Calculated properties

crystal & symmetry & functional & result \\
\hline
trigonal WRhAl & #151 & HISS+SOC & unit cell volume (Z = 3) 129.2 Å³; volume per atom 14.35 Å³ \\
monoclinic InB5O8(OH)2 & #5 & r²SCAN & conventional cell volume 286.6 Å³; number of formula units Z 2 \\